First-principles data

compound	space group	case	theory	remark	result
amorphous Si0.52Mg0.31B0.17O1.108N0.331	-	-	r2SCAN with HSE06's shift	a learned potential made the glass	computed Tauc gap 5.467 eV; n at 633 nm 1.637
indium tantalate	I4_1md, No. 109	-	r2SCAN	-	ab-plane hole mass 1.9 m₀; effective mass of holes in the c direction 3.0 m₀
RbKGa3	I4/mmm, No. 139	-	r2SCAN	-	electric field gradient V_zz at Rb -0.45 ×10²¹ V/m²; electric field gradient asymmetry η at the rubidium nucleus 0.00; magnitude of C_Q(Rb) 1.44 MHz; highest-frequency Rb NQR line 0.721 MHz; electric field gradient V_zz at K 1.30 ×10²¹ V/m²; electric field gradient asymmetry η at the potassium nucleus 0.00
film of vanadium(110) on titanium carbide (001)	-	-	r2SCAN+rVV10	-	ideal work of separation (W_sep) 4.43 J/m2; work of adhesion (limited to the metal's work of cohesion) 4.43 J/m2; θ_c 59.0 degrees; interfacial spacing d 1.75 Å
Sc4Ga2CN	P-3m1, No. 164	-	r2SCAN	-	E_f -0.98 eV atom⁻¹
Ba3SrCa5	P63/mcm	-	r2SCAN	-	V/N 51.4 Å^3/atom
wurtz-stannite Cu2HgSiSe4	-	electron transport	HSE06 + spin-orbit coupling	-	highest power factor normalised by the relaxation time at 300 K 1.4 ×10¹⁰ W/(m K² s); highest power factor normalised by the relaxation time at 600 K 3.7 ×10¹⁰ W/(m K² s); highest power factor normalised by the relaxation time at 900 K 8.8 ×10¹⁰ W/(m K² s)
RuAl3	Pm-3n	-	r2SCAN	-	electronic DOS in a window of about ±0.2 eV centered on the Fermi energy 0.348 states/eV per atom
Ba2(C2HO4)2(C2O4)·2H2O	P2_1/c, No. 14	-	r2SCAN+rVV10	-	average Bader charge of Ba 1.71 e; average Bader charge of H 0.65 e; average Bader charge of C 1.74 e; average Bader charge of O -1.27 e
marcasite-type FeP2	Pnnm	holes	HSE06 + spin-orbit coupling	-	S at carrier concentration 1e+18 cm⁻³ and T = 600 K 694 uV/K; S at carrier concentration 1e+19 cm⁻³ and T = 600 K 496 uV/K; S at carrier concentration 1e+20 cm⁻³ and T = 600 K 306 uV/K; S at carrier concentration 1e+21 cm⁻³ and T = 600 K 154 uV/K
Y2Pt4CuSb3	P-4m2, No. 115	-	r2SCAN	-	E_f -0.78 eV atom⁻¹
MgYSn2	I-42m, No. 121	Mg_{Y} (q = 0) (12-fold site), 32-atom cell	mTASK	-	electronic DOS in a window of about ±0.4 eV centered on the Fermi energy 0.212 states/eV per atom